{"formula": "gamma-eucryptite (LiAlSiO4)", "sg": "Pc, #7", "xc": "r²SCAN", "unit cell volume [Å³]": 322.3, "number of atoms in the cell": 28}